Calculations on the barium lanthanum fluoride BaLaF5 (No. 15) with r2SCAN yield a shortest La–F distance of 2.40 Å and a shortest Ba–F distance of 2.70 Å.
With r2SCAN+rVV10 with HSE06 band edges, we obtain for a Hg-site vacancy (V_Hg) in Ga4HgSb4Te (No. 160) (in the growth environment that most promotes this defect) a formation energy with the Fermi level at midgap of 0.60 eV.
With rev-vdW-DF2, we obtain for β-beryllium nitride a magnetization M of 0.0 μB/atom.
With r2SCAN+D3(BJ)-ATM, we obtain for a neutral C-site vacancy (v_C) in titanium vanadium indium carbide TiVInC (No. 186) (32-atom supercell, elemental reference states) (remark: doubtful: the cells may be in different spin or electronic states, so their differences needn't come from the stated change) an energy of formation of 3.2 eV.
With r2SCAN + SOC, we obtain for Heusler Co2ZrSn (Fm-3m) a spin magnetisation of 0.38 T. Experimentally, Co2ZrSn (Fm-3m) has a saturation moment per atom of 0.378 μB (L2_1).
With HSE06, we obtain for Pr3SbO7 (No. 63) (remark: 4f levels left out) a computed minimum direct band gap of 4.82 eV, a computed electronic band gap Eg with SOC included of 4.54 eV and a computed lowest direct bandgap including spin-orbit interaction of 4.80 eV.
With r2SCAN, we obtain for intermetallic Y2CoAu (No. 123) an abs. cross section per particle volume (small sphere in water, 400–700 nm) of 20 μm²/μm³ and an abs. cross section per particle volume (small sphere in water, 700–1350 nm) of 8.5 μm²/μm³.
With r2SCAN, we obtain for intermetallic ScNi4Zn2 (No. 139) an atomic volume of 13 Å3/atom.
With r2SCAN+rVV10, we obtain for Ac3NCl6 (No. 2) an average net Bader charge per Ac atom of 2.19 e, an average net Bader charge per N atom of -1.86 e and an average net Bader charge per Cl atom of -0.78 e.
Calculations on BiSbAlS4I (No. 8) with SevenNet-l3i5+D3(BJ) (machine-learned potential) yield an atomic volume of 25 Å3/atom.
With r2SCANh, we obtain for GeWO4 (No. 33) a ΔEf of -1.9 eV/atom.
With r2SCAN, we obtain for intermetallic Sr3In2 (No. 15) a stiffness matrix element C11 of 45.4 GPa, a stiffness matrix element C12 of 16.7 GPa, a stiffness matrix element C13 of 18.1 GPa, a stiffness matrix element C22 of 37.2 GPa, a stiffness matrix element C23 of 17.3 GPa and a stiffness matrix element C33 of 50.1 GPa.
Calculations on NiC2O4 (nickel(II) oxalate) (No. 14) (for T = 600 K) with r2SCAN+U yield a median mean free path Λ of thermal energy carriers of 9.5 nm, a median heat-carrier speed of 3.6 km/s and a median phonon lifetime (heat-carrying modes) of 2.4 ps.
Calculations on alpha-krypton difluoride (No. 139) with rVV10 yield a ΔEf of -0.2 eV/atom. Experimentally, KrF2 (solid) has a formation enthalpy of 18.8 kJ/mol (298 K).
With r2SCAN, we obtain for the scandium tin nitride Sc2SnN (No. 166) an a-axis lattice constant of 3.298 Å, a c of 21.64 Å, a crystallographic density Dx of 5.440 g/cm³ and an average nearest-neighbor distance of 2.451 Å.
With r2SCAN+rVV10, we obtain for hexagonal MgTe(11-20) covered by cubic LaRu2(100) (remark: this method failed a lab check: work of separation) a work of separation W_sep of 1.46 J/m².